Simulation summary

Formula	Space group	System	Theory	Result
Sr13Al6Ge8O	C2/m	-	r2SCAN	V_zz(O) 4.23 ×10²¹ V/m²; asymmetry parameter of the electric field gradient at O 0.70; abs(C_Q) for O 2.62 MHz; highest-frequency O NQR line 0.728 MHz
magnesium polonide (MgPo)	P6_3mc	-	r2SCAN+rVV10	theoretical band gap E_g 1.77 eV
Sr6CoC2N7	P2_12_12	absolute temperature 300 K	r2SCAN	median group velocity of heat-carrying phonons along the direction of lowest thermal conductivity 1.9 km s⁻¹
SnMgLa14	P4/mmm	-	r2SCAN	heat of formation -0.14 eV atom⁻¹